Calculated properties

Compound	Space group	Theory	Volume-normalized absorption cross section of a small nanosphere in water (400–700 nm) [μm²/μm³]	Volume-normalized absorption cross section of a small nanosphere in water (700–1350 nm) [μm²/μm³]
Pt4Cu5Ag	Pmmm	r2SCAN	18	4.6
YNi3Ga4	#123	r2SCAN	20	5.0
Rh2GeSi	#11	r2SCAN	9.0	4.6
Li3SmBi2	#164	r2SCAN	11	2.3
La5As4Te	#71	r2SCAN+rVV10	9.7	2.4
Ba3Pt2Zn4	C2/m	r2SCAN	25	6.9
YIr3Cu2	#191	r2SCAN	14	3.2
FeIr5Al6	Cmmm	r2SCAN	15	8.0
FeCo3	#225	r2SCAN	16	5.7
SrPt2Zn2	#139	r2SCAN	17	8.6
Nb5Rh	#65	r2SCAN	12	2.6
La2NiRhZn4	#38	r2SCAN	15	6.0
Ba3Pt2Au3	#63	r2SCAN	17	7.6
Hf4Rh3Cu	#139	r2SCAN	23	5.2
HfTaIr	#59	r2SCAN	14	4.1
VRhIrZn	#216	r2SCAN	7.2	3.0
BaAg2AuIn	Imm2	r2SCAN	33	4.3
CaMg4Ir	#51	r2SCAN	25	4.5
YSc3Pd4	#123	r2SCAN	32	6.7
TaPd8	I4/mmm	r2SCAN	11	4.4
MgNi2Si	#62	r2SCAN	20	5.7
Ag3ZnAl4	#71	r2SCAN	8.8	3.3
Ca2Au3GaGe4	#115	r2SCAN	16	6.1
CrSnO2	#166	r2SCAN+U	41	0.66
BaYTe2	#166	r2SCAN+rVV10	5.5	27
Pt3InGa2	#11	r2SCAN	16	5.5
La2MgZn6	P-3m1	r2SCAN	17	4.2
GaTi4N2S	P-6m2	r2SCAN	17	5.5
Y8CuSe7	Fm-3m	r2SCAN	31	12
YPt2In2	#164	r2SCAN	14	5.3
ScPt2Si3	#12	r2SCAN	12	4.5
Nb3V8Al	P3m1	r2SCAN	10	3.6